First-principles data

Task: estimate the vdW-DF2 result for C4HgK2N4 in Fd-3m.
Answer: cell volume V 2196 Å³ and number of atoms in the cell 88

Task: estimate the r²SCAN result for HfSTe in R3m.
Answer: cell volume V (hexagonal axes) 248.0 Å³ and number of formula units Z 3

Task: estimate the LDA result for Sc4C3N in Pm-3m.
Answer: cell volume V 94.63 Å³ and number of formula units Z 1

Q: What does r²SCAN give for zvyagintsevite (PbPd3)?
A: The cell volume V is 68.12 Å³ and the number of atoms in the cell is 4.

Q: What does r²SCAN give for BeCs2O4Ti in Pnma?
A: The cell volume V is 582.7 Å³ and the number of formula units Z is 4.

Task: estimate the r²SCAN result for AuLa2Ni in P21/m.
Answer: cell volume V 203.8 Å³ and number of formula units Z 2

Q: What does MACE-MPA-0+D3(BJ) (machine-learned potential) give for Br6PbSi in C2?
A: The cell volume V is 551.5 Å³, the number of atoms in the cell is 16 and the volume per atom is 34.47 Å³.

Task: estimate the r2SCAN+U result for GdMoO6Sr2 in P21/c.
Answer: cell volume V 283.6 Å³ and number of atoms in the cell 20

Q: What does r²SCAN give for AuNi2Pd3 in Amm2?
A: The cell volume V (12 atoms) is 169.3 Å³.

Q: What does r²SCAN give for Nb4MoMn in P4/mmm?
A: The cell volume V (Z = 1) is 98.16 Å³ and the volume per atom is 16.36 Å³.

Q: What does PET-OMAD-S (machine-learned potential) give for AgAu in R-3m?
A: The cell volume V (hexagonal axes) is 100.5 Å³ and the number of atoms in the cell is 6.

Q: What does GGA-PBEsol give for Al4P4SZn in R3m?
A: The cell volume V (hexagonal axes, Z = 3) is 607.0 Å³ and the volume per atom is 20.23 Å³.